Simulation summary

[DFT (r2SCAN)] La₂Ru₂Ga in C2/c, No. 15: average La Bader charge = 1.20 e, average Ru Bader charge = -1.12 e, average Ga Bader charge = -0.16 e
[r²SCAN+rVV10] Ba₄PI₃ in Cmmm, No. 65: average Ba Bader charge = 1.23 e, average P Bader charge = -2.02 e, average I Bader charge = -0.97 e
[HSEsol] FeOCl (iron oxychloride) in Pmmn, No. 59: computed band gap = 3.15 eV [experiment: band gap = 1.9 eV]
[HSE06 with spin–orbit coupling] NaLiS in P4/nmm, electrons: maximum PF/τ at 300 K = 2.3 ×10¹⁰ W/(m K² s), maximum PF/τ at 600 K = 6.4 ×10¹⁰ W/(m K² s), maximum PF/τ at 900 K = 14 ×10¹⁰ W/(m K² s)
[LDA (VWN)] Pb₃S₂Se in C2/c, No. 15, -2.4% isotropic strain within the (001) plane: computed band gap = 0.00 eV
[DFT (r2SCAN)] Zr₂Ta in C2/m, No. 12 (remark: metallic, and in good metals electrons carry most of the heat): Pugh's ductility index (B/G) = 2.54, speed of longitudinal sound waves = 4.15 km/s, speed of sound (transverse waves) = 2.11 km/s, average acoustic velocity = 2.36 km/s, Debye temperature = 253 K, minimum lattice thermal conductivity = 0.60 W m-1 K-1
[DFT (r2SCAN)] amorphous Si4O5N2, O vacancy, mean over sites (remark: the same calculation in HSE06 failed its lab check in oxides; a learned potential made the glass): double donor level (+2/+1) above E_v = 0.33 eV, donor level (+1/0) above E_v = -0.24 eV, acceptor level (0/-1) above E_v = 3.98 eV, double acceptor level (-1/-2) above E_v = 3.49 eV, transition level (+2/0) above E_v = 0.05 eV, transition level (0/-2) above E_v = 3.74 eV
[DFT (r2SCAN)] Sr₂Rh₆As₅ in I4/mmm, No. 139: reflectivity (450 nm) = 45 %, reflectivity (550 nm) = 49 %, reflectivity (633 nm) = 50 %, reflectivity (650 nm) = 50 %
[DFT (r2SCAN)] HfAgGa₂ in P4/mmm, No. 123: ΔE_f = -0.31 eV atom⁻¹
[DFT (r2SCAN)] SrCuSF(100) slab in P4/nmm, No. 129, outermost layer SrCuSF, subsurface SrCuSF: lowest empty surface level below the bottom of the conduction band = 0.19 eV, scalar surface stress ½ Tr f (positive if tensile) = -0.5 N/m
[r²SCAN+rVV10 with HSE06 band edges] Pm-3m NbIr3(100) on I-42m Cu2CdSnS4(001) (remark: this method failed a lab check: a barrier's change between two metals on one substrate): Φ_Bn = 0.56 eV, Φ_Bp = 0.51 eV
[r²SCAN+rVV10] Na₂SiSe₄ in C2/m, No. 12: ΔE_hull = 68 meV/atom, cohesive energy E_c = 3.35 eV atom⁻¹, ρ = 3.52 g/cm³
[r²SCAN+rVV10 with HSE06 band edges] cubic sodium chloride (100) on a B3 beryllium telluride (110) substrate, fit 2: valence band offset E_v(NaCl) − E_v(BeTe) = -3.89 eV, conduction band offset E_c(NaCl) − E_c(BeTe) = 0.416 eV
[DFT (PBEsol)] Zr₃NbO₈ in P-43m, No. 215: softest optical mode frequency at q = 0 (negative if unstable) = -94.74 cm⁻¹
[DFT (r2SCAN)] ThCo₃(0001) slab in R-3m, No. 166: E_vac − E_F = 2.77 eV
[DFT (r2SCAN)] Ti₂Pt₂PbSi in P-4m2, No. 115: volume per atom = 18.8 Å³ per atom